r2SCAN run on PtCs4O4 (C2/m), (010) face, 6.6 Å thick film finished: average nearest-neighbor distance ⟨dNN⟩ = 2.275 Å, height difference between the highest and lowest nuclei in the film = 5.627 Å, minimum distance between any two atoms = 1.916 Å